- Al2CaN4Si (space group Pmn21): r²SCAN highest polar longitudinal optical phonon frequency 971 cm⁻¹